InGaBAs3 (space group P3m1) / DFT-PBE / cell volume (Z = 1) 133.3 Å³ / volume per atom 22.22 Å³
BaO3 (space group Aea2, No. 41) / DFT (LDA) / unit cell volume (Z = 4) 252.3 Å³
FeB-type ZrGe / DFT-PBEsol / cell volume (8 atoms) 146.7 Å³
Li2LaAlO4 (space group I-42m, No. 121) / DFT-HSE06 / unit cell volume 178.9 Å³ / number of formula units Z 2
H3SBr (space group R3m, No. 160) / r2SCAN+D3(BJ) (remark: doubtful: it relaxed to a cell whose proportions differ from the given one's by over 8%) / unit cell volume (hexagonal axes) 224.6 Å³ / number of atoms in the cell 15
MnCoB2 (space group Pmc21, No. 26) / DFT-PBEsol / conventional cell volume 62.53 Å³ / number of atoms in the cell 8
AlGaS2Te (space group Pmm2, No. 25) / DFT-HSE06 / cell volume 519.0 Å³ / number of formula units Z 4
FePt2Ni (space group P4/mmm, No. 123) / MACE-MPA-0 (machine-learned potential) / cell volume V 55.12 Å³ / number of atoms in the cell 4
ZrMoSi (space group Pnma, No. 62) / DFT-r2SCAN / unit-cell volume 202.3 Å³ / number of formula units Z 4
C6H18AlCl3N2 (space group Pnma, No. 62) / rVV10 / unit cell volume (120 atoms) 1174 Å³
Nb2HgZn2Al2Si2 (space group P-1) / DFT-r2SCAN / conventional cell volume 1200 Å³ / number of atoms in the cell 72
Mn3Fe9CoNi2 (space group Cm, No. 8) / DFT-r2SCAN (remark: doubtful) / volume of the unit cell (Z = 2) 367.5 Å³